DFT results

Cu1 Ta2 W1 (#123) by r²SCAN (remark: metallic, and in good metals electrons carry most of the heat) => bulk modulus divided by modulus of rigidity 3.77, longitudinal sound velocity 4.33 km s⁻¹, sound velocity v<sub>T</sub> (shear mode) 1.92 km s⁻¹, mean acoustic wave velocity 2.16 km s⁻¹, Debye temperature θ<sub>D</sub> 256 K, minimal lattice thermal conductivity (k<sub>min</sub>) 0.72 W/m-K
Nd1 Sc1 Si1 (#139) by r²SCAN (remark: metallic, and in good metals electrons carry most of the heat) => bulk modulus divided by modulus of rigidity 1.47, longitudinal sound velocity 5.28 km s⁻¹, sound velocity v<sub>T</sub> (shear mode) 3.15 km s⁻¹, mean acoustic wave velocity 3.49 km s⁻¹, Debye temperature θ<sub>D</sub> 357 K, minimal lattice thermal conductivity (k<sub>min</sub>) 0.76 W/m-K
La3AgIn12 (P4/mmm) by r²SCAN (remark: metallic, and in good metals electrons carry most of the heat) => bulk modulus divided by modulus of rigidity 2.32, longitudinal sound velocity 3.34 km s⁻¹, sound velocity v<sub>T</sub> (shear mode) 1.75 km s⁻¹, mean acoustic wave velocity 1.95 km s⁻¹, Debye temperature θ<sub>D</sub> 196 K, minimal lattice thermal conductivity (k<sub>min</sub>) 0.43 W/m-K
La2O2(CN2) (P63/mmc) by r²SCAN => bulk modulus divided by modulus of rigidity 5.80, longitudinal sound velocity 5.09 km s⁻¹, sound velocity v<sub>T</sub> (shear mode) 1.90 km s⁻¹, mean acoustic wave velocity 2.16 km s⁻¹, Debye temperature θ<sub>D</sub> 252 K, minimal lattice thermal conductivity (k<sub>min</sub>) 0.76 W/m-K
Ga1 La2 Rh1 (#11) by r²SCAN (remark: metallic, and in good metals electrons carry most of the heat) => bulk modulus divided by modulus of rigidity 4.01, longitudinal sound velocity 3.20 km s⁻¹, sound velocity v<sub>T</sub> (shear mode) 1.39 km s⁻¹, mean acoustic wave velocity 1.57 km s⁻¹, Debye temperature θ<sub>D</sub> 157 K, minimal lattice thermal conductivity (k<sub>min</sub>) 0.38 W/m-K
Ca1 Sr1 Zn1 (#129) by r²SCAN (remark: metallic, and in good metals electrons carry most of the heat) => bulk modulus divided by modulus of rigidity 1.57, longitudinal sound velocity 3.60 km s⁻¹, sound velocity v<sub>T</sub> (shear mode) 2.11 km s⁻¹, mean acoustic wave velocity 2.34 km s⁻¹, Debye temperature θ<sub>D</sub> 216 K, minimal lattice thermal conductivity (k<sub>min</sub>) 0.42 W/m-K
Fe1 Li4 N2 (#2) by r²SCAN => bulk modulus divided by modulus of rigidity 1.97, longitudinal sound velocity 6.19 km s⁻¹, sound velocity v<sub>T</sub> (shear mode) 3.40 km s⁻¹, mean acoustic wave velocity 3.79 km s⁻¹, Debye temperature θ<sub>D</sub> 494 K, minimal lattice thermal conductivity (k<sub>min</sub>) 1.4 W/m-K
Mo1 Na1 O8 P2 (#19) by r2SCAN+U => bulk modulus divided by modulus of rigidity 1.40, longitudinal sound velocity 4.45 km s⁻¹, sound velocity v<sub>T</sub> (shear mode) 2.69 km s⁻¹, mean acoustic wave velocity 2.98 km s⁻¹, Debye temperature θ<sub>D</sub> 377 K, minimal lattice thermal conductivity (k<sub>min</sub>) 0.99 W/m-K
Br2 Zr1 (#2) by r2SCAN+rVV10 => bulk modulus divided by modulus of rigidity 1.36, longitudinal sound velocity 3.27 km s⁻¹, sound velocity v<sub>T</sub> (shear mode) 1.99 km s⁻¹, mean acoustic wave velocity 2.20 km s⁻¹, Debye temperature θ<sub>D</sub> 217 K, minimal lattice thermal conductivity (k<sub>min</sub>) 0.44 W/m-K
Ga4 Nb1 Rh5 (#123) by r²SCAN (remark: metallic, and in good metals electrons carry most of the heat) => bulk modulus divided by modulus of rigidity 2.30, longitudinal sound velocity 5.74 km s⁻¹, sound velocity v<sub>T</sub> (shear mode) 3.01 km s⁻¹, mean acoustic wave velocity 3.37 km s⁻¹, Debye temperature θ<sub>D</sub> 416 K, minimal lattice thermal conductivity (k<sub>min</sub>) 1.1 W/m-K
Ba3 Fe1 N3 (#176) by r²SCAN => bulk modulus divided by modulus of rigidity 1.82, longitudinal sound velocity 3.50 km s⁻¹, sound velocity v<sub>T</sub> (shear mode) 1.97 km s⁻¹, mean acoustic wave velocity 2.19 km s⁻¹, Debye temperature θ<sub>D</sub> 231 K, minimal lattice thermal conductivity (k<sub>min</sub>) 0.52 W/m-K
Ga1 Ir1 O7 Sr3 (#8) by r²SCAN (remark: metallic, and in good metals electrons carry most of the heat) => bulk modulus divided by modulus of rigidity 1.91, longitudinal sound velocity 5.64 km s⁻¹, sound velocity v<sub>T</sub> (shear mode) 3.13 km s⁻¹, mean acoustic wave velocity 3.49 km s⁻¹, Debye temperature θ<sub>D</sub> 440 K, minimal lattice thermal conductivity (k<sub>min</sub>) 1.2 W/m-K
Cu5 In2 Mg1 (#123) by r²SCAN (remark: metallic, and in good metals electrons carry most of the heat) => bulk modulus divided by modulus of rigidity 2.96, longitudinal sound velocity 4.38 km s⁻¹, sound velocity v<sub>T</sub> (shear mode) 2.11 km s⁻¹, mean acoustic wave velocity 2.37 km s⁻¹, Debye temperature θ<sub>D</sub> 288 K, minimal lattice thermal conductivity (k<sub>min</sub>) 0.80 W/m-K
C<sub>4</sub>H<sub>8</sub>AgNO<sub>4</sub>S<sub>2</sub> (#14) by r2SCAN+rVV10 => bulk modulus divided by modulus of rigidity 2.82, longitudinal sound velocity 3.39 km s⁻¹, sound velocity v<sub>T</sub> (shear mode) 1.66 km s⁻¹, mean acoustic wave velocity 1.87 km s⁻¹, Debye temperature θ<sub>D</sub> 258 K, minimal lattice thermal conductivity (k<sub>min</sub>) 0.80 W/m-K
Hf2 N1 Ta1 Ti1 (#123) by r²SCAN (remark: metallic, and in good metals electrons carry most of the heat) => bulk modulus divided by modulus of rigidity 1.78, longitudinal sound velocity 5.08 km s⁻¹, sound velocity v<sub>T</sub> (shear mode) 2.88 km s⁻¹, mean acoustic wave velocity 3.20 km s⁻¹, Debye temperature θ<sub>D</sub> 375 K, minimal lattice thermal conductivity (k<sub>min</sub>) 0.93 W/m-K
Ir5 Ru1 V6 (#65) by r²SCAN (remark: metallic, and in good metals electrons carry most of the heat) => bulk modulus divided by modulus of rigidity 2.35, longitudinal sound velocity 5.53 km s⁻¹, sound velocity v<sub>T</sub> (shear mode) 2.88 km s⁻¹, mean acoustic wave velocity 3.23 km s⁻¹, Debye temperature θ<sub>D</sub> 401 K, minimal lattice thermal conductivity (k<sub>min</sub>) 1.1 W/m-K
CaFe2O4-type CaGa<sub>2</sub>O<sub>4</sub> by r²SCAN => bulk modulus divided by modulus of rigidity 1.85, longitudinal sound velocity 7.62 km s⁻¹, sound velocity v<sub>T</sub> (shear mode) 4.27 km s⁻¹, mean acoustic wave velocity 4.75 km s⁻¹, Debye temperature θ<sub>D</sub> 651 K, minimal lattice thermal conductivity (k<sub>min</sub>) 1.9 W/m-K
N1 Pt1 Sc3 (#62) by r²SCAN (remark: metallic, and in good metals electrons carry most of the heat) => bulk modulus divided by modulus of rigidity 2.54, longitudinal sound velocity 5.46 km s⁻¹, sound velocity v<sub>T</sub> (shear mode) 2.78 km s⁻¹, mean acoustic wave velocity 3.11 km s⁻¹, Debye temperature θ<sub>D</sub> 364 K, minimal lattice thermal conductivity (k<sub>min</sub>) 0.95 W/m-K
B3 Nb1 Rh1 (#63) by r²SCAN (remark: metallic, and in good metals electrons carry most of the heat) => bulk modulus divided by modulus of rigidity 1.71, longitudinal sound velocity 8.21 km s⁻¹, sound velocity v<sub>T</sub> (shear mode) 4.71 km s⁻¹, mean acoustic wave velocity 5.23 km s⁻¹, Debye temperature θ<sub>D</sub> 737 K, minimal lattice thermal conductivity (k<sub>min</sub>) 2.2 W/m-K
cubic perovskite LiEuH<sub>3</sub> by r²SCAN => bulk modulus divided by modulus of rigidity 0.93, longitudinal sound velocity 4.77 km s⁻¹, sound velocity v<sub>T</sub> (shear mode) 3.17 km s⁻¹, mean acoustic wave velocity 3.47 km s⁻¹, Debye temperature θ<sub>D</sub> 475 K, minimal lattice thermal conductivity (k<sub>min</sub>) 1.3 W/m-K
Ag1 Ge2 Sc1 (#123) by r²SCAN (remark: metallic, and in good metals electrons carry most of the heat) => bulk modulus divided by modulus of rigidity 3.84, longitudinal sound velocity 4.23 km s⁻¹, sound velocity v<sub>T</sub> (shear mode) 1.86 km s⁻¹, mean acoustic wave velocity 2.10 km s⁻¹, Debye temperature θ<sub>D</sub> 239 K, minimal lattice thermal conductivity (k<sub>min</sub>) 0.65 W/m-K
Cu2 In1 Zr1 (#194) by r²SCAN (remark: metallic, and in good metals electrons carry most of the heat) => bulk modulus divided by modulus of rigidity 2.12, longitudinal sound velocity 5.01 km s⁻¹, sound velocity v<sub>T</sub> (shear mode) 2.70 km s⁻¹, mean acoustic wave velocity 3.01 km s⁻¹, Debye temperature θ<sub>D</sub> 351 K, minimal lattice thermal conductivity (k<sub>min</sub>) 0.89 W/m-K
Ca1 Ga3 Zn4 (#123) by r²SCAN (remark: metallic, and in good metals electrons carry most of the heat) => bulk modulus divided by modulus of rigidity 2.32, longitudinal sound velocity 4.28 km s⁻¹, sound velocity v<sub>T</sub> (shear mode) 2.24 km s⁻¹, mean acoustic wave velocity 2.51 km s⁻¹, Debye temperature θ<sub>D</sub> 284 K, minimal lattice thermal conductivity (k<sub>min</sub>) 0.71 W/m-K
Hf3 N8 Zr5 (#166) by r²SCAN (remark: metallic, and in good metals electrons carry most of the heat) => bulk modulus divided by modulus of rigidity 1.66, longitudinal sound velocity 7.08 km s⁻¹, sound velocity v<sub>T</sub> (shear mode) 4.09 km s⁻¹, mean acoustic wave velocity 4.54 km s⁻¹, Debye temperature θ<sub>D</sub> 592 K, minimal lattice thermal conductivity (k<sub>min</sub>) 1.6 W/m-K
Au1 Cu1 Se3 (#62) by r²SCAN (remark: metallic, and in good metals electrons carry most of the heat) => bulk modulus divided by modulus of rigidity 2.29, longitudinal sound velocity 2.92 km s⁻¹, sound velocity v<sub>T</sub> (shear mode) 1.53 km s⁻¹, mean acoustic wave velocity 1.72 km s⁻¹, Debye temperature θ<sub>D</sub> 180 K, minimal lattice thermal conductivity (k<sub>min</sub>) 0.41 W/m-K
Ba4 Bi1 O1 Sb1 (#63) by r2SCAN+rVV10 => bulk modulus divided by modulus of rigidity 1.69, longitudinal sound velocity 3.36 km s⁻¹, sound velocity v<sub>T</sub> (shear mode) 1.93 km s⁻¹, mean acoustic wave velocity 2.15 km s⁻¹, Debye temperature θ<sub>D</sub> 193 K, minimal lattice thermal conductivity (k<sub>min</sub>) 0.37 W/m-K
C<sub>4</sub>H<sub>16</sub>B<sub>2</sub>N<sub>2</sub> (#2) by r2SCAN+rVV10 => bulk modulus divided by modulus of rigidity 1.46, longitudinal sound velocity 4.24 km s⁻¹, sound velocity v<sub>T</sub> (shear mode) 2.54 km s⁻¹, mean acoustic wave velocity 2.81 km s⁻¹, Debye temperature θ<sub>D</sub> 426 K, minimal lattice thermal conductivity (k<sub>min</sub>) 1.3 W/m-K
Al4 Pd2 Sc3 (#12) by r²SCAN (remark: metallic, and in good metals electrons carry most of the heat) => bulk modulus divided by modulus of rigidity 1.73, longitudinal sound velocity 6.22 km s⁻¹, sound velocity v<sub>T</sub> (shear mode) 3.55 km s⁻¹, mean acoustic wave velocity 3.95 km s⁻¹, Debye temperature θ<sub>D</sub> 451 K, minimal lattice thermal conductivity (k<sub>min</sub>) 1.1 W/m-K
Hf3TiTe8 (R-3m) by r2SCAN+rVV10 (remark: metallic, and in good metals electrons carry most of the heat) => bulk modulus divided by modulus of rigidity 1.78, longitudinal sound velocity 2.55 km s⁻¹, sound velocity v<sub>T</sub> (shear mode) 1.44 km s⁻¹, mean acoustic wave velocity 1.60 km s⁻¹, Debye temperature θ<sub>D</sub> 152 K, minimal lattice thermal conductivity (k<sub>min</sub>) 0.31 W/m-K
As1 Bi1 In2 (#122) by r2SCAN+rVV10 => bulk modulus divided by modulus of rigidity 2.18, longitudinal sound velocity 3.43 km s⁻¹, sound velocity v<sub>T</sub> (shear mode) 1.83 km s⁻¹, mean acoustic wave velocity 2.04 km s⁻¹, Debye temperature θ<sub>D</sub> 190 K, minimal lattice thermal conductivity (k<sub>min</sub>) 0.39 W/m-K
Ag2 Cu1 Sc1 (#119) by r²SCAN (remark: metallic, and in good metals electrons carry most of the heat) => bulk modulus divided by modulus of rigidity 2.77, longitudinal sound velocity 4.40 km s⁻¹, sound velocity v<sub>T</sub> (shear mode) 2.17 km s⁻¹, mean acoustic wave velocity 2.44 km s⁻¹, Debye temperature θ<sub>D</sub> 284 K, minimal lattice thermal conductivity (k<sub>min</sub>) 0.74 W/m-K
Bi2O(SO4)2 (P-1) by r²SCAN => bulk modulus divided by modulus of rigidity 1.65, longitudinal sound velocity 3.66 km s⁻¹, sound velocity v<sub>T</sub> (shear mode) 2.12 km s⁻¹, mean acoustic wave velocity 2.35 km s⁻¹, Debye temperature θ<sub>D</sub> 293 K, minimal lattice thermal conductivity (k<sub>min</sub>) 0.77 W/m-K